DFT results

## Mn2AlPd9 (P-3m1)
MACE-MPA-0 (machine-learned potential) results
cell volume V (12 atoms): 183.0 Å³

## cubic HfCo5 (F-43m)
mBEEF results
volume of the conventional unit cell (24 atoms): 296.4 Å³
volume per atom: 12.35 Å³

## monoclinic Y5Ge2O12 (C2/m)
r2SCAN meta-GGA results
unit cell volume (38 atoms): 482.6 Å³
volume per atom: 12.70 Å³

## monoclinic Zr2CuP (P2_1/m)
r2SCAN meta-GGA results
unit cell volume: 136.6 Å³
number of formula units Z: 2
volume per atom: 17.08 Å³

## tetragonal CaMn4Al8 (I4/mmm)
r2SCAN meta-GGA results
volume of the unit cell (26 atoms): 414.2 Å³

## Zr2TiSe3Te3 (P3m1)
DFT-LDA results
unit cell volume (9 atoms): 225.2 Å³

## monoclinic SnPSeS2 (Pc)
r2SCAN+rVV10 results
volume of the unit cell (20 atoms): 485.4 Å³

## LaPbO2Cl (I4mm)
SevenNet-l3i5 (machine-learned potential) results
unit cell volume: 224.0 Å³
number of formula units Z: 2

## La2Cu2Sn (Cmmm)
PET-OMat-S (machine-learned potential) results
unit-cell volume: 242.4 Å³
number of formula units Z: 2

## tetragonal Ni2Sn (P4/nmm)
MACE-MPA-0 (machine-learned potential) results
unit-cell volume (Z = 2): 88.12 Å³

## Ag2Cd3Cl8 (C2/m)
r2SCAN+rVV10 results
cell volume (26 atoms): 628.4 Å³

## trigonal BeZn3Se4 (P3m1)
PBEsol+D3(BJ) results
unit cell volume: 163.1 Å³
number of atoms in the cell: 8